Simulation summary

Within PET-MAD-S 1.6 (machine-learned potential), Ga₄Al₄N₇Sb [Pm] is found to have a cell volume of 207.5 Å³ and a number of atoms in the cell of 16.
Mg₄SSe₂Te [Cm] was studied in DFT-r2SCAN, where its cell volume V (16 atoms) equals 430.1 Å³ and its volume per atom equals 26.88 Å³.
Ag₂InAlO₄ [P3̄m1] was studied in DFT-PBEsol, where its unit cell volume equals 101.7 Å³ and its number of atoms in the cell equals 8.
Within SevenNet-l3i5 (machine-learned potential), PdGaO₂ [P6₃/mmc] is found to have a unit cell volume (8 atoms) of 96.05 Å³.
Within MACE-MPA-0 (machine-learned potential), Fe₃SnGe [R3m] is found to have a unit cell volume (hexagonal axes) of 451.1 Å³ and a number of formula units Z of 6.
Within DFT-r2SCAN, Sr₃RhAg₂ [Pnma] is found to have a volume of the unit cell (Z = 4) of 724.3 Å³ and a volume per atom of 30.18 Å³.
Within DFT-r2SCAN, La₂Cu₃Si [P6/mmm] is found to have a volume of the conventional unit cell (12 atoms) of 255.0 Å³.
Within HSE06+D3, In2H2FBr3 [P3m1] is found to have a unit cell volume (Z = 1) of 150.5 Å³.
Within GFN1-xTB (tight binding), In₄NAs₃ [Cmmm] is found to have a unit-cell volume of 285.0 Å³ and a number of atoms in the cell of 16.
In₂GaSb₂As [Imm2] was studied in DFT-PBEsol, where its cell volume (Z = 2) equals 364.7 Å³.
Within MS1, HfPdCuIn [F4̄3m] is found to have a unit cell volume (16 atoms) of 265.6 Å³.
Fe7Co2 [P-3m1] was studied in DFT-r2SCAN, where its conventional cell volume (Z = 1) equals 103.2 Å³.
PtSnO₄ [I4₁md] was studied in DFT-r2SCAN, where its unit cell volume (24 atoms) equals 275.8 Å³.
Within rev-vdW-DF2, Bi2Te3-type In₂Te₃ is found to have a volume of the unit cell (hexagonal axes) of 461.7 Å³ and a number of atoms in the cell of 15.
PrIrSi [P4/nmm] was studied in DFT-PBEsol, where its unit cell volume equals 115.5 Å³ and its number of formula units Z equals 2.
Within r²SCAN+rVV10, Y₃RhTe₄ [I4̄2d] is found to have a unit cell volume (Z = 4) of 844.2 Å³.